First-principles data

We ran r2SCAN on MnPd6Ag3 [P21/m] and found that its plasma frequency is 3.33 eV, its rms Fermi velocity is 4.06 ×10⁵ m/s, its resistivity times mean free path is 21.5 ×10⁻¹⁶ Ω m², its lowest plasma frequency is 3.03 eV, its highest plasma frequency is 3.85 eV and its resistivity times mean free path along best axis is 16.9 ×10⁻¹⁶ Ω m².

We ran r2SCAN on Ga1 Pd6 W1 [P4/mmm] and found that its plasma frequency is 3.17 eV, its rms Fermi velocity is 3.36 ×10⁵ m/s, its resistivity times mean free path is 18.7 ×10⁻¹⁶ Ω m², its lowest plasma frequency is 2.55 eV, its highest plasma frequency is 3.44 eV and its resistivity times mean free path along best axis is 15.5 ×10⁻¹⁶ Ω m².

When Sr4PdCu3 [Pmm2] is calculated with r2SCAN, the plasma frequency is 3.59 eV, the rms Fermi velocity is 5.54 ×10⁵ m/s, the resistivity times mean free path is 22.3 ×10⁻¹⁶ Ω m², the lowest plasma frequency is 2.49 eV, the highest plasma frequency is 4.47 eV and the resistivity times mean free path along best axis is 14.9 ×10⁻¹⁶ Ω m².

We ran r2SCAN on Ga1 Sc2 Si1 [Amm2] and found that its plasma frequency is 3.61 eV, its rms Fermi velocity is 3.88 ×10⁵ m/s, its resistivity times mean free path is 15.4 ×10⁻¹⁶ Ω m², its lowest plasma frequency is 2.09 eV, its highest plasma frequency is 5.00 eV and its resistivity times mean free path along best axis is 8.07 ×10⁻¹⁶ Ω m².